Calculated properties

Formula  Symmetry  Theory  Absorption cross section per unit volume of a small sphere in water from 400 to 700 nm [μm²/μm³]  Absorption cross section per unit volume of a small sphere in water from 700 to 1350 nm [μm²/μm³]
hexagonal Hf3Ti3CoAs2  P-62m  r2SCAN  13  4.6
orthorhombic Sc2Pd5Ag  Pbam  r2SCAN  8.7  2.0
cubic Sc6Ni13Ga4  Im-3m  r2SCAN  16  4.2
orthorhombic Sc6Ni2Ag  Immm  r2SCAN  19  5.2
cubic Fr2RbZnF6  Fm-3m  r2SCAN  9.3  3.1
Pd5Au5Zn2  C2/m  r2SCAN  21  5.1
tetragonal Ni8Si  I4/mmm  r2SCAN  16  3.6
tetragonal SmPd2Ge2  I4/mmm  r2SCAN  24  6.7